FeLi₃O₅Si (C2)
functional: PBE+U
ρ: 3.64 g/cm³